formula & symmetry & case & functional & remark & electronic heat capacity coefficient γ [mJ/(mol K²)] \\
\hline
HfNbSi2C4 & P3m1, no. 156 & -0.75% equibiaxial strain in (0001) & PBEsol+DMFT & - & 8.464 \\
Ni4Pt4Cu intermetallic & I4/mmm, no. 139 & +3% equibiaxial strain in (110) & PBEsol+DMFT & - & 83.907 \\
molybdenum manganese boride MoMn2B4 & Immm, no. 71 & - & PBEsol+DMFT & - & 60.242 \\
MoWPt4 intermetallic & C2/m, no. 12 & - & PBEsol+DMFT & - & 9.186 \\
CoAgRu intermetallic & P2/m, no. 10 & - & PBEsol+DMFT & - & 42.36 \\
RuCu3Al5 & I-4m2 & +2.4% uniaxial strain along [100] & PBEsol+DMFT & - & 12.501 \\
1T-PdSe2 & P-3m1 & +3.6% shear strain between [0001] and [1-100] & PBEsol+DMFT & - & 3.051 \\
hafnium niobium nitride HfNb2N3 & P-6m2, no. 187 & - & PBEsol+DMFT & - & 3.834 \\
Co2Ni4In2BC & I4/mmm & on the lattice of Ir2Ni4In2BC & PBEsol+DMFT & - & 62.07 \\
IrCu intermetallic & Pm-3m, no. 221 & - & PBEsol+DMFT & - & 12.220 \\
vanadium telluride V5Te4 & I4/m, no. 87 & P = 6 GPa & PBEsol+DMFT & doubtful: the result may owe much to the strain of another method's geometry & 31.194 \\
MgNiSn2 intermetallic & Cmmm, no. 65 & (100)-oriented surface, 4.6 Å thick layer & PBEsol+DMFT & - & 4.896 \\
Sc4PdAu2Ga intermetallic & R-3m, no. 166 & - & PBEsol+DMFT & - & 14.016 \\
La3Fe2B2N3 & I4/mmm, no. 139 & - & PBEsol+DMFT & - & 72.28 \\
CoRuP2 & P21/m & +0.5% uniaxial strain along [010] & PBEsol+DMFT & - & 2.752 \\
chromium iron nitride Cr3Fe3N2 & P312, no. 149 & m/n superlattice, m = 2, n = 2 & PBEsol+DMFT & - & 54.552 \\